Calculated properties

According to GGA-PBEsol, Hg2Cd2MgSe5 (space group Imm2, No. 44) has a unit cell volume of 559.9 Å³ and a number of formula units Z of 2. According to r²SCAN+rVV10, Ru3TiSc2Si3 (space group Amm2, No. 38) has a unit cell volume of 266.5 Å³, a number of atoms in the cell of 18 and a volume per atom of 14.80 Å³. At the GGA-PBEsol level, HfAl2BaO6 (space group R32, No. 155) shows a unit cell volume (hexagonal axes) of 324.6 Å³ and a number of atoms in the cell of 30. At the PET-OMat-S (machine-learned potential) level, Sn4AuPt3Sr2 (space group P-4m2, No. 115) shows a unit cell volume of 242.4 Å³ and a number of atoms in the cell of 10. According to r²SCAN+rVV10, Sn2SbS2I3 (space group Cmc21, No. 36) has a unit cell volume (32 atoms) of 1033 Å³. At the r2SCAN meta-GGA level, MgLi2SiSe4 (space group I-42m) shows a unit cell volume of 373.4 Å³ and a number of formula units Z of 2. According to Stillinger-Weber (force field), HgZnSSe (space group P3m1, No. 156) has a unit cell volume (4 atoms) of 96.06 Å³. At the r2SCAN meta-GGA level, Rb2SeF6 (space group Fm-3m) shows a unit cell volume (36 atoms) of 645.8 Å³. At the r2SCAN meta-GGA level, Y2FeO4 (space group I4/mmm) shows a unit cell volume (14 atoms) of 169.2 Å³. At the r2SCAN meta-GGA level, AcSbF8 (space group P21/m, No. 11) shows a unit cell volume of 329.0 Å³ and a number of atoms in the cell of 20. According to MACE-MPA-0 (machine-learned potential), AlB2-type ErSi2 has a unit cell volume of 56.40 Å³, a number of atoms in the cell of 3 and a volume per atom of 18.80 Å³. At the r2SCAN meta-GGA level, MoLaN3 (space group Pna21, No. 33) shows a unit cell volume of 276.4 Å³ and a number of atoms in the cell of 20. According to r2SCAN meta-GGA, In2PSb (space group C2) has a unit cell volume of 722.4 Å³ and a number of formula units Z of 6. According to GGA-PBE, RuMgAs2 (space group R3m, No. 160) has a unit cell volume (hexagonal axes) of 285.2 Å³ and a number of formula units Z of 3. At the PET-OMat-S (machine-learned potential) level, bct Sn (space group I4/mmm, No. 139) shows a unit cell volume of 55.55 Å³, a number of atoms in the cell of 2 and a volume per atom of 27.77 Å³. At the r²SCAN+D3(BJ) level, SnNi2Te2 (space group P63/mmc, No. 194) shows a unit cell volume of 204.0 Å³ and a number of formula units Z of 2. According to r2SCAN meta-GGA, SnPbTe2 (space group P4/mmm, No. 123) has a unit cell volume (4 atoms) of 134.8 Å³ and a volume per atom of 33.69 Å³. According to PET-MAD-S 1.6 (machine-learned potential), LaLuY2N3F3 (space group Pm) has a unit cell volume (10 atoms) of 155.3 Å³. At the SevenNet-0 (machine-learned potential) level, Mg2HfZrO6 (space group P4/mmm) shows a unit cell volume of 138.0 Å³ and a number of formula units Z of 1. According to TM, NiV3Ti2 (space group R-3m, No. 166) has a unit cell volume (hexagonal axes) of 253.8 Å³ and a number of atoms in the cell of 18. According to SevenNet-l3i5 (machine-learned potential), Ni2LaGeSb (space group P4/nmm, No. 129) has a unit cell volume (10 atoms) of 188.8 Å³. According to GGA-PBEsol, Tl2RbCs3Cl10 (space group Pmm2, No. 25) has a unit cell volume of 561.2 Å³ and a number of atoms in the cell of 16. At the r2SCAN meta-GGA level, OsTa5 (space group P4/mmm, No. 123) shows a unit cell volume (6 atoms) of 103.8 Å³. According to rev-vdW-DF2, BiScLi2Te4 (space group P2/m, No. 10) has a unit cell volume of 225.9 Å³ and a number of formula units Z of 1. At the r2SCAN meta-GGA level, Au3LaF12 (space group R-3c, No. 167) shows a unit cell volume (hexagonal axes, 96 atoms) of 1596 Å³. At the PET-MAD-S 1.6 (machine-learned potential) level, GaAuSe2 (space group I-42d, No. 122) shows a unit cell volume (16 atoms) of 389.3 Å³. At the r2SCAN meta-GGA level, Rb3PrO3 (space group Imma) shows a unit cell volume (28 atoms) of 664.2 Å³. According to r2SCAN meta-GGA, GdNiSi2 (space group Cmcm) has a unit cell volume of 262.1 Å³ and a number of atoms in the cell of 16. According to GGA-PBE, Zn3AsBi (space group Cmme, No. 67) has a unit cell volume of 486.7 Å³ and a number of atoms in the cell of 20. At the PBE+U level, MnZnNi4O8 (space group F-43m) shows a unit cell volume of 585.2 Å³, a number of formula units Z of 4 and a volume per atom of 10.45 Å³. According to GFN1-xTB (tight binding), MgPb4Se5 (space group R-3m) has a unit cell volume (hexagonal axes) of 744.2 Å³ and a number of atoms in the cell of 30. According to r²SCAN+rVV10, TiMg3ScSb4 (space group P3, No. 143) has a unit cell volume of 1893 Å³, a number of atoms in the cell of 72 and a volume per atom of 26.29 Å³.